Compound  Space group  Method  Result
RhPt3B  Immm  DFT (r2SCAN)  minimum Pt–B interatomic distance 2.04 angstrom; minimum Rh–B interatomic distance 2.12 angstrom
Y2FePt4Si3  P-4m2  DFT (r2SCAN)  minimum Pt–Si interatomic distance 2.34 angstrom; minimum Fe–Pt interatomic distance 2.46 angstrom; minimum Y–Pt interatomic distance 3.14 angstrom
YMn2Ga5  I4/mmm  DFT (r2SCAN)  minimum Mn–Ga interatomic distance 2.60 angstrom; minimum Y–Ga interatomic distance 2.89 angstrom
Rb3Tb3TeS8  R-3m  r2SCAN+rVV10  minimum Te–S interatomic distance 2.69 angstrom; minimum Tb–S interatomic distance 2.75 angstrom; minimum Rb–S interatomic distance 3.31 angstrom
BaIn2ZrCl8  P2/m  r2SCAN+rVV10  minimum Zr–Cl interatomic distance 2.42 angstrom; minimum In–Cl interatomic distance 2.95 angstrom; minimum Ba–Cl interatomic distance 3.06 angstrom
LiY2MoO6  P21/c  r2SCAN+U  minimum Mo–O interatomic distance 1.92 angstrom; minimum Li–O interatomic distance 2.09 angstrom; minimum Y–O interatomic distance 2.22 angstrom
La4CuAu3  Pmm2  DFT (r2SCAN)  minimum Cu–Au interatomic distance 2.97 angstrom; distance between nearest gold atoms 3.11 angstrom; minimum La–Cu interatomic distance 3.11 angstrom; minimum La–Au interatomic distance 3.14 angstrom
LaNi2Ga2  I4/mmm  DFT (r2SCAN)  minimum Ni–Ga interatomic distance 2.45 angstrom; distance between nearest nickel atoms 2.45 angstrom; minimum La–Ni interatomic distance 3.16 angstrom
Na2YAcF8  I-4m2  DFT (r2SCAN)  minimum Y–F interatomic distance 2.29 angstrom; minimum Na–F interatomic distance 2.46 angstrom; minimum Ac–F interatomic distance 2.48 angstrom
SrHfBi3  Pbcm  r2SCAN+rVV10  minimum Hf–Bi interatomic distance 2.96 angstrom; distance between nearest bismuth atoms 3.29 angstrom; minimum Sr–Bi interatomic distance 3.51 angstrom
Y5MgRh4  P4/mmm  DFT (r2SCAN)  minimum Y–Rh interatomic distance 2.92 angstrom; minimum Y–Mg interatomic distance 3.35 angstrom
Ba2Mo2N5  C2/m  DFT (r2SCAN)  minimum Mo–N interatomic distance 1.76 angstrom; minimum Ba–N interatomic distance 2.64 angstrom
Ba3Co2Sn7  Cmmm  DFT (r2SCAN)  minimum Co–Sn interatomic distance 2.59 angstrom; minimum Ba–Sn interatomic distance 3.42 angstrom
CrCoRh6  P4/mmm  DFT (r2SCAN)  minimum Co–Rh interatomic distance 2.66 angstrom; minimum Cr–Rh interatomic distance 2.66 angstrom; distance between nearest rhodium atoms 2.66 angstrom
Sc4Ni2PtZn  R-3m  DFT (r2SCAN)  minimum Sc–Ni interatomic distance 2.77 angstrom; minimum Sc–Pt interatomic distance 2.78 angstrom; minimum Sc–Zn interatomic distance 2.80 angstrom
V2Pt9Al  P4/mmm  DFT (r2SCAN)  minimum V–Pt interatomic distance 2.72 angstrom; minimum Pt–Al interatomic distance 2.75 angstrom; distance between nearest platinum atoms 2.75 angstrom